crystal & symmetry & method & result \\
\hline
scandium trihydride & Fm-3m & DFT (r2SCAN) & net magnetic moment 0.00 μB/formula unit \\
AlGa₃Mg₂N₄ & P3m1 & hybrid DFT (HSE06) & magnetic moment 0.00 μB per formula unit \\
Ti3Ga2Al3 & Pmmm & DFT (r2SCAN) & magnetic moment 0.00 μB/formula unit \\
NbScN₂ & Pnma & DFT (r2SCAN) & net magnetic moment 0.00 μB per formula unit \\